First-principles data

r2SCAN+rVV10 predicts that CsRb2AuO2 [Pnma] has a number of 5p electrons per cesium atom in filled states of 5.9, a normalized first moment of the occupied Cs 5p projected density of states about the VBM of -9.13 eV, a number of 4p electrons per rubidium atom in filled states of 5.9, a normalized first moment of the occupied Rb 4p projected density of states about the VBM of -10.94 eV, a number of 5d electrons per gold atom in filled states of 9.4 and a normalized first moment of the occupied Au 5d projected density of states about the VBM of -3.42 eV.
r²SCAN gives HfVZn4 [F-43m] a spectral reflectance R(λ) at 450 nm of 56 %, a spectral reflectance R(λ) at 550 nm of 56 %, a spectral reflectance R(λ) at 633 nm of 58 % and a spectral reflectance R(λ) at 650 nm of 58 %.
HSE gives CdSnP2(100) [I-42d]/MgSiAs2(001) [I-42d] (remark: not checked against measurements) a barrier height for holes going from the film to the substrate of -0.04 eV and a barrier height for electrons going from the substrate to the film of -0.59 eV.
r²SCAN gives HfTaC2 [P4/mmm] an atomic volume of 11.7 Å³ per atom.
r2SCAN with HSE06 band edges predicts that Sb on Te's site in marcasite-type RuTe2 [Pnnm] (in the growth that favours it most) (remark: further charges may be stable) has a formation energy with the Fermi level at midgap of 0.05 eV.
HSE gives KBa2O6I [Fm-3m] (remark: doubtful) a hole conductivity effective mass (directional harmonic mean) of 2.405 m0.
PBEsol+U predicts that ordered PbHf0.5Ti0.5O3 [Cm] has a mean electronic dielectric constant ε∞ of 6.538 and a direction-averaged n(0) of 2.557.
r2SCAN+rVV10 predicts that Na13Sn4TcO18 [C2] has an atomic volume of 11.9 Å³ per atom.
r2SCAN with HSE06 band edges gives Fe incorporated on the In sublattice (FeIn) in β-indium sulphide (16h position, fractional coordinates 0, 0.02, 0.67) an unpaired-spin count for q = +3 of 2 and an unpaired-spin count for q = 0 of 5.
r²SCAN predicts that Cu incorporated on the Pt sublattice (CuPt) in L12 PtNi3 (site fraction 1/8) (remark: doubtful: the cells may be in different spin or electronic states, so their differences needn't come from the stated change) has an electronic density of states near the Fermi level (within about 0.4 eV) of 1.043 states/eV per atom, a spin polarization around the Fermi energy of -68.59 %, a net spin magnetic moment per cell of 21.94 μB and a max. atomic spin moment ms of 0.862 μB.
r²SCAN gives a random substitutional alloy of Ga0.65Sc0.35TaO4 [P2/c] an E_form of -2.96 eV per atom.
GGA-PBEsol gives a neutral Se monovacancy (VSe) (site 4 of 5) in Pb2Se5 [P1] (supercell of 35 atoms, under lead-rich conditions) an energy of formation of 0.07 eV.
AM05 gives BaPdSn2 [C2/c] (remark: doubtful: it includes the strain energy of another functional's geometry) a ΔE relative to Cmcm of 80.54 meV per atom.
PBEsol+DMFT gives Co2NiAl [P4/mmm] (at 12 GPa) a maximum long-time d-shell magnetic moment in the paramagnetic phase of 0.682 μB, a largest unscreened (instantaneous) d-shell local moment of 1.529 μB and an effective mass enhancement of 2.011.
r2SCAN+rVV10 gives magnesium amidoborane monoammoniate (Mg(NH3)(H5BN)2) [P21/c] a N–H nearest-neighbor distance of 1.02 Å, a H–B nearest-neighbor distance of 1.22 Å and a H–Mg nearest-neighbor distance of 1.99 Å.
r²SCAN predicts that Ba3CaPt [P41] has a density of states at the Fermi energy including spin-orbit interaction of 0.80 per eV per atom.
BEEF-vdW gives Fe2B2O5 [P-1] a spin moment of iron of 3.33 μB.
HSE gives NiGe(001)/Ge(001) junction with Ru replacing Ni at the interface (at a coverage of 1.03 × 10¹⁴ atoms cm⁻²) (remark: the Fermi level reaches a band edge; a coarse k-mesh; an idealized interface; the same calculation in r2SCAN failed its lab check) a dopant-induced shift of the electron Schottky barrier of 0.02 eV.
r²SCAN gives ScHf3Si4 [Pmm2] an E_form of -0.85 eV per atom.
r²SCAN predicts that RbMo3S3 [P63/m] has a D_calc of 4.92 g/cm^3.
r2SCAN+rVV10 gives Ra2GeTe2Se2 [P21/m] a number of 4s electrons per germanium atom in filled states of 1.3, a normalized first moment of the occupied Ge 4s projected density of states about the VBM of -9.36 eV, a number of 4p electrons per germanium atom in filled states of 2.4, a number of 5s electrons per tellurium atom in filled states of 1.8, a normalized first moment of the occupied Te 5s projected density of states about the VBM of -10.16 eV and a number of 5p electrons per tellurium atom in filled states of 4.9.
HISS predicts that Ta3Mo5 [Im-3m] has an electronic density of states near the Fermi level (within about 0.4 eV) of 0.464 states/eV per atom.
r²SCAN predicts that SrRhH5 [Pbcm] has a r2SCAN band gap without spin-orbit coupling of 1.90 eV.
r²SCAN gives MgZr4C3 [R-3m] a r2SCAN electron-phonon resistivity at 300 K in the lowest-resistivity direction, including any SOC correction of 25.16 μΩ-cm.
r²SCAN gives Na2PtPaO6 [R-3] an atomic volume of 13.0 Å³ per atom.
r2SCAN with spin–orbit coupling predicts that electron carriers in InSiP3 [Pnma] (remark: The undoped crystal's own electrons and holes change the coefficient by 10 μV/K or more up to 10¹⁸ per cm³ at 300 K, up to 10¹⁹ at 600 K and up to 10²⁰ at 900 K, and the second set's often at heavier doping and lower temperature too. Those values hang on the gap, and on giving electrons and holes the same relaxation time. r2SCAN usually makes a gap too narrow. HSE06 gives these bands a gap of 0.50 eV) has a maximum PF/τ at 300 K with a Seebeck coefficient of at least 100 μV/K in magnitude of 8.5 ×10¹⁰ W/(m K² s).
r²SCAN predicts that Sc5ZrCo4 [P4/mmm] has a D_calc of 5.33 g/cm^3.
HSE predicts that PdAgZnAl [P42/mmc] (remark: doubtful: it includes the strain energy of another functional's geometry) has an E − E(F-43m ordering) of 2.303 meV per atom.
HSE predicts that α-sodium cobalt(II) phosphate has a largest unsigned sphere-projected magnetic moment among cobalt sites of 2.61 μB.
r²SCAN predicts that Mg5CuAu6 [Immm] (remark: metallic, and in good metals electrons carry most of the heat) has a K/μ of 3.26, a compressional wave velocity of 3.53 km/s, a speed of sound (transverse waves) of 1.65 km/s, a vm of 1.86 km/s, a θD of 215 K and a κ_min of 0.58 W/(m·K).
r²SCAN gives Ba2LaSbO6 [R-3] a pressure coefficient of the highest-frequency mode of 7.2 cm-1/GPa, a mode Grüneisen parameter of the highest-frequency phonon of 1.28, a minimum phonon Gruneisen parameter with a low-frequency cutoff of 50 cm-1 of 0.34 and a modulus of volume elasticity of 128 GPa.
r2SCAN+rVV10 gives C12H19NO7 [P21] an electric field gradient Vzz at N of -8.04 ×10²¹ V/m², a (Vxx − Vyy)/Vzz at the N site of 0.19, a modulus of the nitrogen nuclear quadrupole coupling e²Qq/h of 3.97 MHz and a highest nuclear quadrupole resonance frequency of nitrogen of 3.17 MHz.